Simulation summary

| Compound | Symmetry | System | Method | Average volume per atom [Å3/atom] |
|---|---|---|---|---|
| ScAgSe₂ | P-3m1, No. 164 | +0.75% biaxial strain in the (10-10) plane | PET-OMat-S (machine-learned potential) | 22 |